DFT results

## AgPt₂Se₃ in #164, at T = 600 K
r2SCAN meta-GGA results
lattice thermal conductivity (a): 1.3 W/(m K)
lattice thermal conductivity (b): 1.3 W/(m K)
lattice thermal conductivity (c): 0.35 W/(m K)

## ZrFeRhAl in F-43m, at 600 K
r2SCAN meta-GGA results
lattice thermal conductivity: 8.9 W/(m K)
isotopically pure lattice thermal conductivity: 9.1 W/(m K)
lattice thermal conductivity in 100 nm grains: 6.6 W/(m K)
lattice thermal diffusivity: 3.3 mm²/s
isochoric heat capacity: 2.74 MJ/(m³ K)
heat capacity weighted anharmonic linewidth percent of frequency: 0.96

## AuCr₂Se₄ in #227, at T = 600 K
r2SCAN meta-GGA results
remark: metallic, and in good metals electrons carry most of the heat; the lattice part leaves out scattering by electrons, so may be too high
lattice thermal conductivity: 1.7 W/(m K)
isotopically pure lattice thermal conductivity: 1.7 W/(m K)
lattice thermal conductivity in 100 nm grains: 1.2 W/(m K)
lattice thermal diffusivity: 0.88 mm²/s
isochoric heat capacity: 1.90 MJ/(m³ K)
heat capacity weighted anharmonic linewidth percent of frequency: 3.9

## Ac₃O₄I in #123, at T = 300 K
r2SCAN meta-GGA results
lattice thermal conductivity (a): 5.5 W/(m K)
lattice thermal conductivity (b): 5.5 W/(m K)
lattice thermal conductivity (c): 0.80 W/(m K)

## CuZnPtO₄ in #74, at T = 300 K
r2SCAN meta-GGA results
lattice thermal conductivity (a): 25 W/(m K)
lattice thermal conductivity (b): 41 W/(m K)
lattice thermal conductivity (c): 23 W/(m K)

## Hf₂ZrNi₄Bi₂Sb₂ in #121, at T = 600 K
r2SCAN meta-GGA results
lattice thermal conductivity: 3.6 W/(m K)
isotopically pure lattice thermal conductivity: 3.7 W/(m K)
lattice thermal conductivity in 100 nm grains: 2.4 W/(m K)
lattice thermal diffusivity: 1.8 mm²/s
isochoric heat capacity: 1.99 MJ/(m³ K)
heat capacity weighted anharmonic linewidth percent of frequency: 1.6

## Ba₂ZnAs₂ in #36, at T = 600 K
r²SCAN+rVV10 results
lattice thermal conductivity (a): 1.4 W/(m K)
lattice thermal conductivity (b): 0.50 W/(m K)
lattice thermal conductivity (c): 0.62 W/(m K)

## RhPSe in #198, at T = 600 K
r2SCAN meta-GGA results
lattice thermal conductivity: 16 W/(m K)
isotopically pure lattice thermal conductivity: 17 W/(m K)
lattice thermal conductivity in 100 nm grains: 9.8 W/(m K)
lattice thermal diffusivity: 6.7 mm²/s
isochoric heat capacity: 2.43 MJ/(m³ K)
heat capacity weighted anharmonic linewidth percent of frequency: 0.59

## triclinic WO₃ in #2, at T = 600 K
r2SCAN meta-GGA results
lattice thermal conductivity: 3.9 W/(m K)
isotopically pure lattice thermal conductivity: 3.9 W/(m K)
lattice thermal conductivity in 100 nm grains: 3.6 W/(m K)
lattice thermal diffusivity: 1.4 mm²/s
isochoric heat capacity: 2.79 MJ/(m³ K)
heat capacity weighted anharmonic linewidth percent of frequency: 4.0

## K₆CoSe₄ in #186, at T = 300 K
r²SCAN+rVV10 results
lattice thermal conductivity (a): 0.98 W/(m K)
lattice thermal conductivity (b): 0.98 W/(m K)
lattice thermal conductivity (c): 1.1 W/(m K)

## Mg₄HgS₅ in #160, at T = 300 K
r2SCAN meta-GGA results
lattice thermal conductivity: 6.4 W/(m K)
isotopically pure lattice thermal conductivity: 6.6 W/(m K)
lattice thermal conductivity in 100 nm grains: 5.2 W/(m K)
lattice thermal diffusivity: 4.0 mm²/s
isochoric heat capacity: 1.58 MJ/(m³ K)
heat capacity weighted anharmonic linewidth percent of frequency: 2.4

## double perovskite Nd₂MgTiO₆, at T = 600 K
r2SCAN meta-GGA results
lattice thermal conductivity (a): 3.1 W/(m K)
lattice thermal conductivity (b): 2.6 W/(m K)
lattice thermal conductivity (c): 3.2 W/(m K)